Computed values

Crystal, Symmetry, System, Method, Remark, Result
Cs3Ca2PaS6, "C2/m, #12", -, r2SCAN+rVV10, -, n-type DOS effective mass 20 m0; Nc at 300 K 2.3e+21 cm⁻³; ΔE to next CB 0.16 eV; hole eff. mass 2.7 m0; density-of-states mass md* for holes 4.5 m0; valence band effective density of states Nv at 300 K 2.4e+20 cm⁻³
CuFe0.25Ga0.75S2, "I-42d, #122", random solid solution, r2SCAN, -, average magnitude of the local Fe spin moment (atomic spheres) 3.45 Bohr magnetons
ZnTe, "P63mc, #186", "iodine at the tellurium position (I_Te), Wyckoff position 2b at (1/3, 2/3, 0.84)", r2SCAN+rVV10 with HSE06 band edges, further charges may be stable, (+/−) defect level above the top of the valence band 2.24 eV; (+/−) defect level below the bottom of the conduction band 0.08 eV
ScIn(PO4)2, "I-4m2, #119", temperature: 300, Boltzmann equation in the hybrid HSE06, -, "average κL at 300 K (HSE06, BTE) 7.75 W m-1 K-1; lowest directional lattice thermal conductivity at 300 K from the Boltzmann transport equation with HSE06 7.11 W m-1 K-1; HSE06 Boltzmann-transport lattice thermal conductivity anisotropy (highest/lowest direction) at 300 K 1.27; mean frequency-normalised phonon linewidth at 300 K from HSE06 Boltzmann transport 1.53 %; κC/(κP + κC) at 300 K (phonon BTE, HSE06) 4.95 %"
Zr9O2N4, P-3c1, -, r2SCAN, -, ΔEf -1.8 eV atom⁻¹
Ti3NbZn2, "P4/mmm, #123", -, r2SCAN, -, orbital-resolved DOS at EF for Ti 3d (eV⁻¹ per Ti atom) 0.81; orbital-resolved DOS at EF for Nb 4d (eV⁻¹ per Nb atom) 0.50; orbital-resolved DOS at EF for Zn 3d (eV⁻¹ per Zn atom) 0.011
Ba2CuHgO4, "P4/mmm, #123", -, HSE06, -, calculated band gap 1.6 eV
MnNbO4, "C2/m, #12", -, r2SCAN+U, -, effective mass of electrons 1.20 m0
RbLiHfSe3, "P21/m, #11", -, r2SCAN+rVV10, -, ΔEf -1.6 eV atom⁻¹
HoIrGe2, Immm, -, r2SCAN, -, maximum phonon wavenumber 270 cm⁻¹; average phonon frequency ⟨ω⟩ 148 cm⁻¹; ΘD from the first moment of the phonon DOS 283 K; width of the largest phonon bandgap 0 cm⁻¹; ZPE 27.4 meV/atom; specific heat cv at 298 K 0.189 kJ/(kg K)
Ca4LaO(BO3)3, "Cm, #8", -, r2SCAN, -, elastic constant C11 159 GPa; elastic constant C12 68.9 GPa; elastic constant C13 83.9 GPa; elastic constant C22 165 GPa; elastic constant C23 67.1 GPa; elastic constant C33 160 GPa
MnAs4, "C2/m, #12", -, r2SCAN, -, elastic constant C46 -2.6 GPa
LaRhAs, P63/mmc, -, r2SCAN, -, wavelength of the dip in R(λ) 520 nm; dip reflectivity R_dip 30 %
ordered Ga0.25Al0.75As, "P-43m, #215", -, r2SCAN, -, ΔEf -0.6 eV atom⁻¹
BiCuOSe, P4/nmm, Cu on Bi's site, r2SCAN with HSE06 band edges, further charges may be stable, (−/2−) defect level above the top of the valence band 0.76 eV; (−/2−) defect level below the bottom of the conduction band 0.37 eV
Cs2KAt3, "P-3m1, #164", -, r2SCAN+rVV10, -, effective mass of conduction electrons within the a–b plane 0.30 m0; electron m* (∥ c) 0.29 m0
NiCrTeO6, "P-31c, #163", -, r2SCAN+U, -, volume scaling exponent of the magnetic moment 0.20; bulk modulus 148 GPa
MnCr2VTe6, "R3, #146", -, r2SCAN+rVV10, -, magnetization 0.55 T; DOS spin polarization at EF 95 %
HgZnSSe, "R3m, #160", -, PET-OMAD-S (machine-learned potential), without LO-TO splitting, ω_max(Γ) 291 cm⁻¹
Ag2MgGeSe4, "I-4, #82", -, HSE06, -, calculated Eg (direct) 1.58 eV; calculated electronic band gap Eg with SOC included 1.52 eV
CaBeGe, P4/nmm, -, r2SCAN, -, V/N 19 A^3/atom
C8H18N2NiO6, "P21, #4", -, r2SCAN+rVV10, -, number of electrons in occupied 2p states per N atom 3.8; occupied N 2p band center relative to the valence band maximum -5.44 eV; number of electrons in occupied 1s states per H atom 0.6; occupied H 1s band center relative to the valence band maximum -6.09 eV; number of electrons in occupied 3d states per Ni atom 8.3; occupied Ni 3d band center relative to the valence band maximum -1.22 eV
Ti3CrAl2, "Cmmm, #65", -, r2SCAN, -, volumetric mass density 4.54 g/cm³; energy above the convex hull of competing phases 45 meV/atom; E_coh per atom 4.41 eV atom⁻¹; D(EF) 0.28 per eV per atom
LaYIr2Al, "Imm2, #44", -, r2SCAN, -, unscreened Drude plasma energy 2.88 eV; lowest unscreened intraband plasma energy over electric-field directions 1.88 eV; energy of the lowest plasmon mode 12.62 eV; percentage of solar radiation absorbed by an opaque slab 46 %; visible transmittance T_vis at a film thickness of 10 nm 33 %; hyperbolic window width 0.00 eV
TiNbTa4, F-43m, -, HSE06, -, DOS within ~0.2 eV of EF 1.439 states/eV per atom
GaAl3N4, Pmn21, Fe on Ga's site, r2SCAN with HSE06 band edges, -, luminescence band width at 300 K for capture of a hole by the defect with charge -1 0.56 eV
Nb6Mo5Mn, "Immm, #71", -, WC, -, DOS within ~0.4 eV of EF 0.684 states/eV per atom
Ti2V2Ni, "I4/mmm, #139", -, r2SCAN, -, Vzz at the Ti nucleus -0.78 ×10²¹ V/m²; titanium electric field gradient (EFG) asymmetry parameter 0.11; Ti quadrupolar coupling magnitude 4.63 MHz; highest nuclear quadrupole resonance frequency of titanium 0.991 MHz; Vzz at the V nucleus 2.64 ×10²¹ V/m²; vanadium electric field gradient (EFG) asymmetry parameter 0.04
NaCoPtO4, "Pnma, #62", -, HSE06, -, calculated Eg (direct) 2.68 eV
SiO2, "Cmcm, #63", -, r2SCAN, -, average volume of silicon atoms by Bader partitioning 2.7 Å3; average volume of oxygen atoms by Bader partitioning 18.7 Å3
Fe2Co3Ni, "Cmmm, #65", -, r2SCAN+SOC, -, orbital magnetic moment of nickel with spins along c 0.067 Bohr magnetons
Rb2BaNp2O7, "I4/mmm, #139", -, r2SCAN, -, E above hull 9 meV/atom; E_coh per atom 5.68 eV atom⁻¹; volumetric mass density 6.86 g/cm³; formation energy with SOC -3.025 eV atom⁻¹